Calculated properties

Crystal; Symmetry; Functional; Result; measured
Li2SnS3; C2/m; r²SCAN+rVV10; "theoretical density 3.52 g/cm^3; energy above the convex hull of competing phases -23 meV atom⁻¹; cohesive energy E_c 3.72 eV atom⁻¹"; Li2SnS3 (monoclinic, C2/c): density 3.507 g/cm³ (X-ray density)
(AsI3)(PI3); P3, #143; a switching path (energies and Berry phases in r²SCAN+rVV10); ideal polarisation reversal field 18.3 MV/cm; -